Calculated properties

When hexagonal WNiP in P-62m, No. 189 is calculated with r2SCAN meta-GGA, the ε_1 at 633 nm is 4.3 and the imaginary part of the dielectric function at 633 nm is 17.